## Ga2Ni2Sr (space group Fddd)
r2SCAN results
B0: 75 GPa

## HgCu2GeSe2Te2 (space group P1)
PET-MAD-S 1.6 (machine-learned potential) results
B0: 54 GPa

## Al2CuTi (space group P4/mmm)
r2SCAN results
B0: 127 GPa

## Sr6CoC2N7 (space group P21212)
r2SCAN results
B0: 63 GPa

## Nb5Si3 (space group I4/mcm)
r2SCAN results
B0: 201 GPa

## ZnFeTa2 (space group P4/mmm)
MACE-MPA-0 (machine-learned potential) results
B0: 166 GPa

## Ru2VTi (space group Fm-3m)
r2SCAN results
B0: 240 GPa

## Pt4Ge4TeS3 (space group R3)
PET-MAD-S 1.6 (machine-learned potential) results
B0: 135 GPa